Simulation summary

Crystal  Symmetry  Theory  Electronic permittivity by r2SCAN
SbTeBr  Pnma  r2SCAN  9.14